Simulation summary

crystal	symmetry	system	functional	density of states within about 0.2 eV of the Fermi level [states/eV per atom]
monoclinic Ta3Mo8 (110)	C2/m	d_slab = 8.3 Å	rev-vdW-DF2	0.808